First-principles data

TaMoN (space group P4/nmm, #129), holes by r2SCAN + spin-orbit coupling (remark: The undoped crystal's own electrons and holes change the coefficient by 10 μV/K or more up to 10²¹ per cm³ at 300 K, up to 10²¹ at 600 K and up to 10²¹ at 900 K, and the second set's often at heavier doping and lower temperature too. Those values hang on the overlap, and on giving electrons and holes the same relaxation time. r2SCAN can close a real gap. HSE06 gives these bands no gap) => thermoelectric power at 900 K and a carrier density of 1e+18 cm⁻³ 7 μV/K, thermoelectric power at 900 K and a carrier density of 1e+19 cm⁻³ 7 μV/K, thermoelectric power at 900 K and a carrier density of 1e+20 cm⁻³ 6 μV/K, thermoelectric power at 900 K and a carrier density of 1e+21 cm⁻³ 4 μV/K
phi-AgIn2, biaxially strained by -3% in the (001) plane, cell otherwise fixed by HSE06 => theoretical band gap Eg 0.00 eV [observed: unstrained AgIn2 (C16, I4/mcm): band gap 0 eV (a metal, no gap)]
AgPuH2Cl8 (space group P-1) by r2SCAN+rVV10 => energy above the ground-state hull 33 meV per atom, cohesion energy 3.05 eV per atom, mass density 3.67 g/cm³, energy of formation including the spin-orbit interaction -1.228 eV per atom
Sr2MgPd4Sb3 (space group P-4m2), +3.6% biaxial strain in the (100) plane, other dimensions held by v2-sregTM => D(E) averaged from about 0.2 eV below to about 0.2 eV above EF 0.454 states/eV per atom